Computed values

formula	symmetry	theory	result
cubic AgCl6K2Lu	No. 225	PBE	cell volume V 1185 Å³; number of formula units Z 4; volume per atom 29.64 Å³
Cd2SnGeAs4	C2	r2SCAN	volume of the conventional unit cell 429.6 Å³; number of atoms in the cell 16
trigonal PtSeTe	No. 156	r2SCAN+rVV10	cell volume V (Z = 3) 204.4 Å³
CaPt3O6	Cmmm	HSE06	conventional cell volume 234.0 Å³; number of formula units Z 2; volume per atom 11.70 Å³
monoclinic Br5In3Na2	No. 12	BLYP	volume of the unit cell 710.6 Å³; number of atoms in the cell 20; volume per atom 35.53 Å³
hexagonal AlPdZr	No. 190	r2SCAN	cell volume 318.2 Å³; number of atoms in the cell 18
tetragonal GeNbSi7W3	No. 99	vdW-DF3-opt2	volume of the unit cell 169.1 Å³; number of formula units Z 1; volume per atom 14.09 Å³
monoclinic LiMnNaScSe4	No. 10	PET-OMat-S (machine-learned potential)	conventional cell volume 172.2 Å³; number of formula units Z 1
LiCu3SSe	P3m1	HSE06	conventional cell volume 129.6 Å³; number of formula units Z 1
rhombohedral Ta2W5	No. 166	r2SCAN	unit-cell volume (hexagonal axes) 344.2 Å³; number of atoms in the cell 21
hexagonal HfPRh6Si3	No. 187	r2SCAN	unit-cell volume 153.3 Å³; number of formula units Z 1
simple cubic elemental tin	-	RPBE	unit cell volume (1 atom) 30.63 Å³